DFT results

At the r2SCAN+U level, O10 Sr1 V4 (P-1) shows a lattice vibrational free energy at 50 K of 74 meV atom⁻¹, a lattice vibrational free energy at 100 K of 72 meV atom⁻¹, a lattice vibrational free energy at 200 K of 64 meV atom⁻¹, a lattice vibrational free energy at 298 K of 49 meV atom⁻¹, a lattice vibrational free energy at 600 K of -32 meV atom⁻¹ and a lattice vibrational free energy at 1000 K of -194 meV atom⁻¹.